DFT results

formula & space group & case & theory & remark & result & measured \\
\hline
Nd$_3$FeGaSe$_7$ & P6$_3$, no. 173 & - & hybrid DFT (HSE06) & - & ε$_{inf}$ 7.70; index of refraction 2.77; optical birefringence 0.034; reflectivity below the band gap 0.221; electronic polarizability α$_e$ 49.4 Å³ per formula unit & - \\
TiRhPdCu & Pmmm, no. 47 & - & DFT (r2SCAN) & - & electric field gradient V$_{zz}$ at Ti 0.75 ×10²¹ V/m²; η$_Q$(Ti) 0.90; magnitude of e²qQ/h at the Ti site 4.50 MHz; Ti NQR frequency ν$_{NQR}$ (highest line) 0.880 MHz; electric field gradient V$_{zz}$ at Rh -10.3 ×10²¹ V/m²; η$_Q$(Rh) 0.23 & - \\
L12 TaCo$_3$ & Pm$\bar{3}$m, no. 221 & - & r²SCAN + spin-orbit coupling & - & magnetization due to electron spin 0.45 T & - \\
NbZnO₃F & C2/m, monoclinic & - & DFT (r2SCAN) & - & average QTAIM charge of Zn 1.46 e; average QTAIM charge of Nb 2.84 e; average QTAIM charge of O -1.17 e; average QTAIM charge of F -0.78 e & - \\
ZnIn2Te2Se2 & P1 & at 300 K & r²SCAN+rVV10 & - & intragrain lattice thermal conductivity along a for a grain size of 100 nm 2.2 W m⁻¹ K⁻¹; phonon thermal conductivity in the b direction inside one 100 nm grain 2.4 W m⁻¹ K⁻¹; κ$_L$ along c in a single 100 nm grain 2.5 W m⁻¹ K⁻¹ & - \\
ordered Cs$_{0.5}$K$_{0.5}$ZnP & P$\bar{3}$m1, no. 164 & - & DFT (PBEsol) & - & V/N 25.3 Å3/atom & - \\
ordered ZnTe$_{0.5}$Se$_{0.5}$ & P3m1, no. 156 & substitutional lithium impurity at the zinc site, 1a (0, 0, 0) & DD-RSH-CAM & - & acceptor ionization energy (0/1-) 0.08 eV; transition level ε(0/1-) measured down from the CBM 1.89 eV & - \\
MgSiO$_3$ post-perovskite & - & substitutional bismuth impurity at the silicon site, 25% Bi substitution & DD-r²SCANH & doubtful & computed width of the largest electronic gap close to E$_F$ 3.458 eV & undoped MgSiO3 (enstatite, Pbca): band gap 8.8 eV (300 K, normal-incidence specular reflectance) \\
LuInB2O6 & R-3 & - & MACE-MPA-0 (machine-learned potential) & - & formation enthalpy -2.76 eV/atom & - \\
Fd-3m Bi2Sn2O7(110) on P42/mnm MgH2(100) & - & - & r²SCAN+rVV10 & - & W$_{sep}$ 1.51 J/m²; minimum atom–atom distance between film and substrate 1.75 Å & - \\
InGaZnO$_4$ & P2/m, no. 10 & zinc-vacancy pair (Zn$_\text{Ga}$–V$_\text{Ga}$), atomically ordered alloy & hybrid DFT (HSE06) & the host may rearrange around Zn_Ga–v_Ga(0) & total magnetization for charge state q = 0 2 μ_B & - \\
MnAl & P4/mmm & -2.25% uniaxial strain along [001] & MS-PBEl & - & V/N 13.2 Å3/atom & - \\
Sr$_2$LaPaO$_6$ & P2$_1$/c, no. 14 & - & r²SCAN + spin-orbit coupling & - & spin splitting of the valence band 0.00 meV; spin-splitting coefficient α$_{VB}$ 0.00 eV Å; conduction-band spin splitting Δ$_c$ 0.00 meV; linear spin-splitting coefficient of the conduction band 0.00 eV Å & - \\
NbMoPt$_{14}$ & P4/mmm, no. 123 & - & DFT (r2SCAN) & - & 4d orbital population per Nb atom (occupied states) 4.0; centre of gravity of the occupied Nb 4d states with respect to the Fermi energy -3.97 eV; 4d orbital population per Mo atom (occupied states) 5.0; centre of gravity of the occupied Mo 4d states with respect to the Fermi energy -3.62 eV; 5d orbital population per Pt atom (occupied states) 8.9; centre of gravity of the occupied Pt 5d states with respect to the Fermi energy -3.59 eV & - \\
LaMgAg$_2$Al$_2$ & P$\bar{3}$m1, no. 164 & - & DFT (r2SCAN) & - & L* value 76; CIE a* -2; yellowness (b*) -2; CIELAB chroma C* 3 & - \\
AgCu$_2$Bi$_4$ & R$\bar{3}$m, no. 166 & at 6 GPa & DFT (r2SCAN) & - & electronic DOS in a window of about ±0.2 eV centered on the Fermi energy 0.416 states/eV per atom & - \\
Hf$_4$NbC$_2$N$_3$ & Cm, no. 8 & substitutional hydrogen impurity at the carbon site (site 1 of 2), 1 out of 6 & r²SCAN+SOC & doubtful: it includes the strain energy of another functional's geometry & substitution energy 1.85 eV & - \\
CsGaSe$_3$ & P2$_1$/c, no. 14 & - & r²SCAN+rVV10 & - & energy offset between the first and second valence bands 0.05 eV & - \\
Cs$_3$Rb$_3$MgCl$_8$ & R$\bar{3}$m, no. 166 & - & r²SCAN+rVV10 & - & energy offset between the first and second valence bands 0.00 eV & - \\
ordered BaZn$_{0.5}$Cd$_{0.5}$ & P4/mmm, no. 123 & constrained to the Ba$_2$ZnIn lattice & DFT (r2SCAN) & - & phonon-limited basal-plane resistivity at 300 K 29.88 μΩ cm; e-ph resistivity at 300 K (I ∥ c) 29.64 μΩ cm; electron-phonon interaction constant lambda 0.526; average distance an electron travels between collisions at 300 K 5.470 nm & - \\
Si(110) with a Zr$_5$Si$_3$ overlayer, with P segregation & - & - & r²SCAN with HSE06 band edges & this method failed its lab check & Φ$_{Bn}$ 0.30 eV; Φ$_{Bp}$ 0.82 eV & - \\
AgGeP & R3m, no. 160 & constrained to the NaGeP lattice & r²SCAN+rVV10 & - & computed band gap 0.00 eV & - \\
C$_{11}$H$_{13}$ClN$_2$O & P$\bar{1}$, no. 2 & +1.5% axial strain in the [100] direction & rVV10 & - & strain energy E$_s$ 0.078 meV per atom; σ (uniaxial, tension positive) 0.184 GPa & - \\
Sc$_2$Pt$_8$P & P4/mmm, no. 123 & at 1.5 GPa & DFT (r2SCAN) & - & electronic DOS in a window of about ±0.4 eV centered on the Fermi energy 0.367 states/eV per atom & - \\